Computed values

Crystal; Symmetry; Functional; Remark; Result
LiCaYMg₃N₄; Pc, #7; r2SCAN+rVV10; -; "volume of the unit cell 249.6 Å³; number of formula units Z 2"
Pb₄Zr₃TiO₁₂; I4mm, #107; r2SCAN+rVV10; -; "unit cell volume 560.8 Å³; number of atoms in the cell 40"
SrSiP₂; I4̄2d, #122; PBEsol; -; "conventional cell volume 356.1 Å³; number of formula units Z 4; volume per atom 22.26 Å³"
CaMnNH; P4/nmm, #129; r2SCAN+rVV10; -; "unit cell volume 95.92 Å³; number of atoms in the cell 8; volume per atom 11.99 Å³"
MnS₂; Pnnm, #58; MACE-MPA-0 (machine-learned potential); not the ground state; "unit-cell volume 82.59 Å³; number of atoms in the cell 6"
Ir2Co3; C2/m; SevenNet-0 (machine-learned potential); -; "cell volume V (Z = 2) 124.7 Å³; volume per atom 12.47 Å³"
HfSi₂N₄; R3̄, #148; r2SCAN; -; "cell volume V (hexagonal axes, 126 atoms) 1509 Å³; volume per atom 11.98 Å³"
WCu₂; I4/mmm, #139; PBEsol; -; "cell volume V 76.92 Å³; number of formula units Z 2"
SnGeF₄; C222₁, #20; PET-MAD-S 1.6 (machine-learned potential); -; "volume of the conventional unit cell 414.7 Å³; number of formula units Z 4"
SrTa2O6; P-31m; r2SCAN; -; unit-cell volume (9 atoms) 130.4 Å³
CdGaAsSe; R3m; r2SCAN; -; "cell volume V (hexagonal axes, 12 atoms) 306.0 Å³; volume per atom 25.50 Å³"
ScB; R3̄m, #166; PBE; -; "volume of the conventional unit cell (hexagonal axes) 165.4 Å³; number of formula units Z 6; volume per atom 13.78 Å³"
TlAl₂P₃; I4̄m2, #119; LDA; -; "conventional cell volume 262.5 Å³; number of formula units Z 2"
CdZnO₂; Pmc2₁, #26; PET-OMat-S (machine-learned potential); -; "cell volume V 116.5 Å³; number of formula units Z 2"
Ag₂Au₂SnPbO₄; C2, #5; BEEF-vdW; -; "volume of the unit cell 375.9 Å³; number of atoms in the cell 20; volume per atom 18.80 Å³"
ScZrCdB3; P-3m1; r2SCAN; -; "cell volume 157.7 Å³; number of atoms in the cell 12; volume per atom 13.14 Å³"